compound; symmetry; case; method; remark; result
BaCu2As2; I4/mmm, tetragonal; -; r²SCAN+rVV10; -; "density 6.73 g/cm³; energy above competing phases 6 meV/atom; cohesive energy 3.95 eV/atom; states at Fermi level 0.46 per eV per atom"
SrPdO3; Cmcm, orthorhombic; -; r2SCAN; -; "mean on site force constant (Sr) 148 N/m; mean on site force constant (Pd) 497 N/m; mean on site force constant (O) 190 N/m"
MgPt2In4; R-3m, rhombohedral; -; r2SCAN; -; states at the Fermi level 0.39 per eV per atom
Co2Pt8Be7Ga3; Pmmm, orthorhombic; -; PBEsol, Reuss's bound at 300 K; -; Reuss bulk modulus at 300 K by PBEsol 208.7 GPa
Ga2AlP2As; P-3m1; at 3 GPa; optPBE-vdW; -; volume 17.5 Å³/atom
CdZnS2; P-4m2, tetragonal; hole transport; HSE06+SOC; -; "highest power factor over relaxation time (300 K) 12 ×10¹⁰ W/(m K² s); highest power factor over relaxation time (600 K) 42 ×10¹⁰ W/(m K² s); highest power factor over relaxation time (900 K) 77 ×10¹⁰ W/(m K² s)"
silver tantalate (AgTaO3); R-3c, rhombohedral; Ta_Ag center; HSE06; further charges may be stable; "transition level above valence band (+1/0) 3.37 eV; transition level below conduction band (+1/0) 0.00 eV"
Na3NpCl6; R-3, rhombohedral; -; r²SCAN+U; -; "electrons per atom (filled shells, Np 6d) 1.6; electrons per atom (filled shells, Np 5f) 4.2; band centre from the valence band top (filled shells, Np 5f) -0.28 eV; electrons per atom (filled shells, Cl 3p) 5.6; band centre from the valence band top (filled shells, Cl 3p) -3.07 eV"
ScHf3Zr2N6; C2/m, monoclinic; -; r2SCAN; -; "permittivity at 633 nm (ε1) -13; permittivity at 633 nm (ε2) 2.8"
NaP4N7; C2/c, monoclinic; -; r2SCAN; -; "electrons per atom (filled shells, P 3p) 1.5; band centre from the valence band top (filled shells, P 3p) -7.14 eV; electrons per atom (filled shells, N 2p) 4.4; band centre from the valence band top (filled shells, N 2p) -3.75 eV"
Na4AgPu3S8; R-3m, rhombohedral; -; r2SCAN; -; net magnetic moment 0.81 μB/atom
Na2BeB2O5; C2/c, monoclinic; Al_Be center, optimal growth conditions for forming the defect; r²SCAN with HSE06 band edges; -; formation energy with Fermi level in mid gap -0.24 eV